DFT results

We ran r2SCAN+U+rVV10 on Mn(OH)Cl [Pnma] and found that its max. phonon frequency is 3773 cm⁻¹, its maximum longitudinal phonon frequency at the Gamma point is 3773 cm⁻¹, its ⟨ωph⟩ is 591 cm⁻¹, its Debye temperature from the mean phonon frequency is 1133 K, its largest phonon band gap is 2942 cm⁻¹ and its E_ZPE is 109.8 meV atom⁻¹. When Na3RuO4 [C2/m] is calculated with DFT-r2SCAN, the max. phonon frequency is 716 cm⁻¹, the ⟨ωph⟩ is 325 cm⁻¹, the Debye temperature from the mean phonon frequency is 624 K, the largest phonon band gap is 11 cm⁻¹, the E_ZPE is 60.5 meV atom⁻¹ and the specific heat capacity at constant volume cV (T = 298 K) is 0.682 J/(g K). We ran DFT-r2SCAN on Zn3Ti2O7 [Cmc21] and found that its max. phonon frequency is 758 cm⁻¹, its ⟨ωph⟩ is 339 cm⁻¹, its Debye temperature from the mean phonon frequency is 651 K, its largest phonon band gap is 0 cm⁻¹, its E_ZPE is 63.1 meV atom⁻¹ and its specific heat capacity at constant volume cV (T = 298 K) is 0.580 J/(g K). When Y2Cr2O7 [I41/a] is calculated with r2SCAN+U, the max. phonon frequency is 733 cm⁻¹, the ⟨ωph⟩ is 358 cm⁻¹, the Debye temperature from the mean phonon frequency is 687 K, the largest phonon band gap is 9 cm⁻¹, the E_ZPE is 66.6 meV atom⁻¹ and the specific heat capacity at constant volume cV (T = 298 K) is 0.533 J/(g K).